Crystal, Symmetry, Theory, Result
Ru2PtNiSi4, "Pm, #6", GGA-PBEsol, unit cell volume 106.8 Å³; number of atoms in the cell 8; volume per atom 13.35 Å³
Ni2P, P-62m, SevenNet-0 (machine-learned potential), unit cell volume (9 atoms) 99.94 Å³; volume per atom 11.10 Å³